Computed values

laffittite (HgAgAsS3) by GGA-PBE -> volume of the conventional unit cell (Z = 4) 567.2 Å³, volume per atom 23.63 Å³
cooperite (PtS) by r²SCAN -> conventional cell volume 74.60 Å³, number of formula units Z 2, volume per atom 18.65 Å³
monoclinic Nb12Ga3SbO36 (space group Cm, monoclinic) by r2SCANh -> unit cell volume 1291 Å³, number of formula units Z 2
hexagonal LuRbTe2 (space group P63/mmc, hexagonal) by r²SCAN -> volume of the unit cell 290.1 Å³, number of atoms in the cell 8
tetragonal Au2LaSi2 (space group I4/mmm, tetragonal) by r²SCAN -> cell volume V (10 atoms) 195.8 Å³, volume per atom 19.58 Å³
monoclinic Ni3Pd (space group P21/m, monoclinic) by SevenNet-l3i5 (machine-learned potential) -> unit cell volume 96.95 Å³, number of formula units Z 2
tetragonal InNi2Pd (space group P4/mmm, tetragonal) by rMS-RPBEl -> cell volume 55.56 Å³, number of atoms in the cell 4
BeSO4 (space group I-4) by SCAN -> unit cell volume 136.7 Å³, number of formula units Z 2, volume per atom 11.39 Å³
chalcopyrite SnCdAs2 by r²SCAN -> unit cell volume (16 atoms) 454.0 Å³
KBiSe2 (space group R-3m) by GGA-PBE -> unit cell volume (hexagonal axes) 376.4 Å³, number of formula units Z 3
S6O18 (space group P-1) by r2SCAN+D4 -> cell volume (Z = 1) 321.1 Å³, volume per atom 13.38 Å³
Al2PAs (space group R3m) by MACE-MPA-0+D3(BJ) (machine-learned potential) -> unit-cell volume (hexagonal axes) 256.2 Å³, number of formula units Z 3, volume per atom 21.35 Å³
monoclinic ZrO2 by GGA-PBE -> volume of the conventional unit cell 144.2 Å³, number of atoms in the cell 12, volume per atom 12.02 Å³
Mg2SnTe3 (space group P-3m1) by HSE -> unit cell volume (6 atoms) 169.5 Å³
monoclinic PtSnMoTe6 (space group Cm, monoclinic) by GGA-PBEsol -> cell volume 480.1 Å³, number of formula units Z 2
tetragonal Th5Ge4As (space group I4/m, tetragonal) by r2SCAN+rVV10 -> volume of the unit cell (20 atoms) 556.8 Å³, volume per atom 27.84 Å³
zinc-blende SiC by GGA-PBE -> cell volume V 83.63 Å³, number of formula units Z 4
monoclinic Hg2Pb2SSe3 (space group Pm, monoclinic) by GGA-PBE -> cell volume 240.9 Å³, number of formula units Z 1
monoclinic Al5GaSb6 (space group Pm, monoclinic) by GGA-PBEsol -> conventional cell volume 350.7 Å³, number of formula units Z 1
tetragonal ZnSb2O6 (space group P42/mnm, tetragonal) by GGA-PBEsol -> unit cell volume (18 atoms) 206.3 Å³
trigonal YLiS2 (space group P-3m1, trigonal) by WC -> unit cell volume (Z = 1) 80.17 Å³
Pd4SbTe7 (space group P3m1) by r²SCAN -> volume of the unit cell (12 atoms) 299.3 Å³
Mg3Zn3HfO8 (space group C2/m) by r²SCAN -> cell volume (30 atoms) 317.4 Å³
monoclinic HgBa2O2Cl2 (space group C2/m, monoclinic) by optB86b-vdW -> conventional cell volume (Z = 2) 342.0 Å³
monoclinic C5H11N (space group P21/c, monoclinic) by r2SCAN+rVV10 -> volume of the conventional unit cell 506.6 Å³, number of atoms in the cell 68
hexagonal InHg (space group P-6m2, hexagonal) by CHGNet 0.3.0 (machine-learned potential) -> unit cell volume (Z = 1) 54.78 Å³
β-B2O3 by PBE0 -> cell volume V (Z = 4) 148.6 Å³, volume per atom 7.430 Å³
trigonal Gd2CN2O2 (space group P-3m1, trigonal) by CHGNet 0.3.0 (machine-learned potential) -> volume of the conventional unit cell 103.5 Å³, number of formula units Z 1
orthorhombic In5PAs2Sb2 (space group Imm2, orthorhombic) by MACE-MPA-0+D3(BJ) (machine-learned potential) -> unit-cell volume 604.9 Å³, number of formula units Z 2
cubic CoNi2Si (space group F-43m, cubic) by r²SCAN -> unit cell volume (Z = 4) 170.1 Å³
tetragonal Cu2MgAu (space group P4/mmm, tetragonal) by PET-OMAD-S (machine-learned potential) -> conventional cell volume 56.38 Å³, number of formula units Z 1
hexagonal Ni2Ti (space group P63/mmc, hexagonal) by r²SCAN -> volume of the conventional unit cell 146.7 Å³, number of atoms in the cell 12